formula & symmetry & method & result \\
\hline
LiNdSb$_2$(103) surface & P4/nmm & r2SCAN meta-GGA & surface energy σ 0.77 J/m² \\
AgHg$_2$GaS$_4$ & I-42m & DD-r2SCANH with spin-orbit coupling & theoretical electronic band gap 1.29 eV \\